Q: What does DFT (r2SCAN) give for a (001) slab of CaPdPtGe2 (calcium palladium platinum germanide) [P4/nmm] (terminated by Ge over 2 Pd)?
A: The work function Φ is 4.55 eV.

Q: What does a learned potential give for amorphous Al60Ta30Si10 oxide?
A: The mass density is 4.500 g/cm³, the number density n is 75.064 atoms/nm³ and the mean coordination of the cations is 4.676.

Task: estimate the optB86b-vdW result for AlB2-type scandium diboride.
Answer: elastic stiffness coefficient c33 379 GPa, elastic stiffness coefficient c44 188 GPa and elastic stiffness coefficient c66 225 GPa

Q: What does DFT (r2SCAN) give for Nb5Au [Cmmm] (remark: metallic, and in good metals electrons carry most of the heat)?
A: The ratio of bulk to shear moduli (K/G) is 2.94, the longitudinal wave velocity is 5.11 km s⁻¹, the speed of sound (transverse waves) is 2.47 km s⁻¹, the mean sound speed is 2.78 km s⁻¹, the Debye temperature TD is 317 K and the minimal lattice thermal conductivity (k_min) is 0.82 W/m·K.

Task: estimate the DFT (r2SCAN) result for the Ag-Au compound AgAu2 [P-3m1].
Answer: N(EF) with SOC 0.28 per eV per atom

Q: What does DFT (r2SCAN) give for La2Pd4CuSi3 (lanthanum palladium copper silicide) [P-4m2]?
A: The unscreened free-electron (Drude) plasma energy is 4.29 eV, the lowest bare plasma energy over all polarisations is 3.24 eV, the lowest plasmon excitation energy is 13.73 eV, the −ε1/ε2 at 633 nm is 0.21, the solar absorptivity of the opaque material is 42 % and the daylight transmission at 10 nm thickness is 36 %.

Task: estimate the PET-OMAD-S (machine-learned potential) result for Ag5Sn [R32] (+3.6% biaxial strain in the (10-10) plane).
Answer: lowest optical phonon frequency at Γ (imaginary shown as negative) 62.47 1/cm

Task: estimate the DFT (r2SCAN) result for Ca6Rh2Ag [Immm].
Answer: saturation magnetic polarisation Js 0.024 T and spin polarisation at the Fermi level 8 %

Q: What does DFT (r2SCAN) give for Mg2Rh5SnB2 (magnesium rhodium tin boride) [P4/mbm]?
A: The Rh 4d electron count per atom (filled states) is 8.4, the centroid of the occupied Rh 4d PDOS (EF = 0) is -3.03 eV, the Sn 5s electron count per atom (filled states) is 1.3, the centroid of the occupied Sn 5s PDOS (EF = 0) is -8.85 eV, the Sn 5p electron count per atom (filled states) is 2.8 and the centroid of the occupied Sn 5p PDOS (EF = 0) is -4.28 eV.

Q: What does DFT (r2SCAN) give for the Y-Au compound YAu3 [Pmmn]?
A: The unscreened free-electron (Drude) plasma energy is 4.73 eV, the lowest bare plasma energy over all polarisations is 4.35 eV, the lowest plasmon excitation energy is 11.84 eV, the −ε1/ε2 at 633 nm is 0.58, the solar absorptivity of the opaque material is 36 % and the daylight transmission at 10 nm thickness is 34 %.

Task: estimate the r2SCAN+rVV10 result for the Zr-Ru-Rh compound Zr6RuRh [I4/mmm] (-3.6% biaxial strain in the (001) plane, other dimensions held).
Answer: density of states within about 0.2 eV of the Fermi energy 0.768 states/eV per atom, energy difference ΔE with respect to the unstrained lattice 52.13 meV atom⁻¹ and ⟨σ∥⟩ (tension positive) -12.36 GPa

Task: estimate the DFT (r2SCAN) result for the Sc-Rh-Cu compound Sc2RhCu [Fm-3m].
Answer: cell volume per atom 16.8 Å³ per atom